Hf9C6As4 [P-3m1] was studied in DFT (PBEsol), where its unit cell volume (Z = 1) equals 279.7 Å³. C6Cl2N2S4 [#14] was studied in rVV10, where its volume of the conventional unit cell (28 atoms) equals 461.8 Å³.